{"formula": "AgCuZnSnTe₄", "sg": "#82", "case": "Cu_Zn defect, optimal growth conditions for forming the defect", "xc": "r²SCAN+rVV10 with HSE06 band edges", "formation energy (charge 0, Fermi level at VBM) [eV]": 0.23, "formation energy (charge -1, Fermi level at VBM) [eV]": 0.29}
{"formula": "Cu3NbSe2S2", "sg": "Cmm2", "case": "Nb vacancy, in the growth that favours it most", "xc": "r²SCAN with HSE06 band edges", "formation energy (charge -2, Fermi level at VBM) [eV]": 4.78, "formation energy (charge -3, Fermi level at VBM) [eV]": 7.39, "formation energy (charge -4, Fermi level at VBM) [eV]": 10.39}
{"formula": "4H-silicon carbide", "case": "C_Si defect, 2a site at x = 0, y = 0, z = 0, growth conditions giving the lowest defect formation energy", "xc": "r²SCAN with HSE06 band edges", "formation energy (charge 0, Fermi level at VBM) [eV]": 3.27}
{"formula": "DyOF (dysprosium oxyfluoride)", "sg": "#166", "case": "O_F defect, optimal growth conditions for forming the defect", "xc": "r²SCAN with HSE06 band edges", "formation energy (charge -1, Fermi level at VBM) [eV]": 2.60}